Computed values

Compound & Space group & Theory & Remark & Result \\
\hline
Al$_2$MoO$_6$ & P$\bar{3}$1m, No. 162 & PET-OMat-S+D3(BJ) (machine-learned potential) & - & cell volume V (Z = 1) 84.56 Å³; volume per atom 9.395 Å³ \\
Hg$_2$Zn$_2$Se$_3$Te & Cm, No. 8 & HSEsol & - & cell volume 425.5 Å³; number of formula units Z 2; volume per atom 26.59 Å³ \\
delta′-LiAl$_3$ & - & LAK & - & volume of the conventional unit cell 63.28 Å³; number of atoms in the cell 4 \\
ZrCoSi & Cmcm, No. 63 & DFT-r2SCAN & - & volume of the unit cell 176.2 Å³; number of formula units Z 4; volume per atom 14.68 Å³ \\
CaF2-type PtGa$_2$ & - & rSCAN & - & unit cell volume 208.4 Å³; number of formula units Z 4 \\
Hf$_8$PdZn$_2$Tl$_2$ & I4/mmm, No. 139 & DFT-r2SCAN & - & unit cell volume 542.9 Å³; number of formula units Z 2; volume per atom 20.88 Å³ \\
TiWGeSi$_3$ & C2, No. 5 & MS0 & - & cell volume V 168.8 Å³; number of formula units Z 2 \\
MnCoTe & F$\bar{4}$3m, No. 216 & revTPSS & - & unit-cell volume 192.6 Å³; number of atoms in the cell 12 \\
Na$_2$Rh & Fm$\bar{3}$m, No. 225 & DFT-PBEsol & - & cell volume V 304.2 Å³; number of formula units Z 4 \\
AgYSSe & R3m, No. 160 & DFT-PBEsol & - & unit cell volume (hexagonal axes, Z = 3) 258.7 Å³ \\
BaAl$_2$Te$_4$ & P4/nbm, No. 125 & r2SCANh & - & unit cell volume (Z = 2) 502.7 Å³ \\
Sr$_6$AsN & C2/m, No. 12 & DFT-PBEsol & - & conventional cell volume (Z = 2) 608.6 Å³ \\
Ag$_2$CuSbTe$_4$ & I$\bar{4}$2m, No. 121 & DFT-r2SCAN & - & cell volume V (16 atoms) 501.0 Å³ \\
In$_5$N$_2$P$_2$As & I$\bar{4}$m2, No. 119 & MACE-MPA-0 (machine-learned potential) & - & volume of the conventional unit cell (20 atoms) 445.9 Å³ \\
Sc$_4$AuS$_2$ & Cmcm, No. 63 & DFT-r2SCAN & - & unit cell volume 552.4 Å³; number of atoms in the cell 28; volume per atom 19.73 Å³ \\
Ta$_4$TiPt$_3$ & Cmmm, No. 65 & DFT-r2SCAN & - & unit cell volume 264.9 Å³; number of formula units Z 2 \\
Li$_8$InGa$_7$Te$_{16}$ & P$\bar{4}$, No. 81 & r2SCAN+rVV10 & - & unit cell volume 956.2 Å³; number of formula units Z 1; volume per atom 29.88 Å³ \\
As$_2$Se$_3$ & P$\bar{3}$m1, No. 164 & optB88-vdW & - & unit cell volume 124.9 Å³; number of atoms in the cell 5 \\
CaMg3Te4 & P-3m1 & r2SCAN+rVV10 & - & cell volume (Z = 2) 545.4 Å³ \\
BaAl$_2$B$_2$O$_7$ & R32, No. 155 & DFT-r2SCAN & - & cell volume V (hexagonal axes, 36 atoms) 535.5 Å³; volume per atom 14.88 Å³ \\
Cs$_3$KH$_4$S$_4$ & R3m, No. 160 & DFT-PBEsol & - & volume of the unit cell (hexagonal axes) 1013 Å³; number of formula units Z 3 \\
PbBr2 & Cmce & rev-vdW-DF2 & doubtful: a label or description may not fit the structure that was computed & cell volume V (Z = 4) 437.1 Å³; volume per atom 36.42 Å³ \\
MgTi2CN2 & P-3m1 & DFT-r2SCAN & - & unit cell volume 59.52 Å³; number of atoms in the cell 6; volume per atom 9.920 Å³ \\
HfZrSi$_2$ & P2$_1$/c, No. 14 & DFT-PBEsol & - & cell volume V 271.6 Å³; number of formula units Z 4; volume per atom 16.98 Å³ \\